When the molybdenum nickel phosphide Mo2Ni6P3 (Pmmn) is calculated with DFT (r2SCAN), the volume of the conventional unit cell (Z = 2) is 253.0 Å³.

We ran r2SCAN+SOC on TaNbW2 (P4/mmm) and found that its unit cell volume is 67.20 Å³ and its number of atoms in the cell is 4.

We ran DFT (r2SCAN) on intermetallic PtAg3 (Pm-3m) and found that its unit-cell volume (4 atoms) is 66.64 Å³.

When the lead hafnium oxide PbHfO3 (Amm2) is calculated with DFT-PBEsol, the unit cell volume (Z = 2) is 140.6 Å³.

We ran SevenNet-l3i5 (machine-learned potential) on the lanthanum iron ruthenium silicide La4FeRu3Si4 (I-42m) and found that its volume of the unit cell is 509.4 Å³ and its number of formula units Z is 2.

We ran MACE-MPA-0 (machine-learned potential) on CNTi4 (C2/m) and found that its cell volume (24 atoms) is 313.8 Å³.

We ran DFT-PBEsol on ZrCl2 (Fm-3m) and found that its volume of the conventional unit cell (12 atoms) is 240.1 Å³.

We ran DFT-PBEsol on the titanium chloride TiCl4 (P2_1/c) and found that its cell volume V is 679.6 Å³ and its number of formula units Z is 4.

When C15 PuNi2 (Fd-3m) is calculated with DFT-PBEsol (remark: doubtful), the unit-cell volume (24 atoms) is 341.0 Å³.

When Al2PAs (P3m1) is calculated with GFN1-xTB (tight binding), the unit-cell volume is 85.78 Å³ and the number of atoms in the cell is 4.

We ran DFT-PBE on C15 MgZn2 (Fd-3m) and found that its unit cell volume (24 atoms) is 390.0 Å³.

When Al2In4P3Sb3 (P3m1) is calculated with DFT-PBE, the unit cell volume is 353.2 Å³ and the number of formula units Z is 1.

When the nickel tin fluoride NiSnF4 (C2/c) is calculated with r2SCAN+U, the unit cell volume is 378.0 Å³ and the number of atoms in the cell is 24.

When MoS2Se2Ta (P-6m2) is calculated with r2SCAN+D3(BJ), the volume of the unit cell (6 atoms) is 119.5 Å³ and the volume per atom is 19.92 Å³.

We ran r2SCAN+rVV10 on the yttrium magnesium indium selenide YMgInSe3 (Cmcm) and found that its conventional cell volume is 651.8 Å³ and its number of formula units Z is 4.

We ran hybrid DFT (HSE06) on the magnesium cadmium selenide MgCdSe2 (Amm2) and found that its volume of the conventional unit cell (16 atoms) is 466.5 Å³.

When intermetallic TiRh (P-6m2) is calculated with PET-MAD-S 1.6 (machine-learned potential), the unit cell volume is 30.10 Å³, the number of atoms in the cell is 2 and the volume per atom is 15.05 Å³.

When Pr4NdN5 (I4) is calculated with DFT (r2SCAN), the unit cell volume is 352.8 Å³, the number of atoms in the cell is 20 and the volume per atom is 17.64 Å³.

When GeSi2Sr2Zn (Pmm2) is calculated with r2SCAN+rVV10, the unit-cell volume is 140.0 Å³ and the number of atoms in the cell is 6.

We ran DFT-PBEsol on the yttrium vanadium oxide Y3VO6 (R3) and found that its volume of the conventional unit cell (hexagonal axes) is 388.1 Å³ and its number of formula units Z is 3.

We ran DFT-PBEsol on Co3Ti2Si4 (P-3m1) and found that its volume of the unit cell (Z = 1) is 122.7 Å³.

We ran PET-OMAD-S (machine-learned potential) on NiAs-type IrSn (P6_3/mmc) and found that its cell volume V is 76.62 Å³ and its number of atoms in the cell is 4.

When Na3AsS4 (I-43m) is calculated with DFT (r2SCAN), the unit cell volume is 349.6 Å³ and the number of formula units Z is 2.

We ran CAM-B3LYP on CdPb4STe4 (R-3m) and found that its unit cell volume (hexagonal axes, Z = 3) is 972.7 Å³.